Calculated properties

Crystal & Space group & System & Method & Result \\
\hline
CsF6InMg2 & #225 & - & HSE & theoretical band gap 5.04 eV \\
RbSrF3 & P21/m & - & r²SCAN & energy of formation -3.61 eV per atom \\
antimony orthophosphate & #11 & (0 1 0) face, 18.2 Å thick film & GGA-PBE & surface ionization energy 6.75 eV \\
AuZn2 & #225 & - & GGA-PBEsol & lowest optical phonon at the zone centre (negative if imaginary) 144.3 cm⁻¹ \\